When ordered Na2Se0.25S0.75 (Pm-3m) is calculated with PBEsol+D3(BJ) (remark: doubtful: it includes the strain energy of another functional's geometry), the ΔH_mix relative to Na2S (Fm-3m) and Na2Se (Fm-3m) is 3.134 meV per atom.